Calculations on AgSnBi (space group F-43m, #216) with LDA yield a unit-cell volume of 311.1 Å³ and a number of atoms in the cell of 12.
Calculations on TeAsCl (space group P3m1, #156) with PET-MAD-S 1.6+D3(BJ) (machine-learned potential) yield a cell volume of 80.20 Å³ and a number of formula units Z of 1.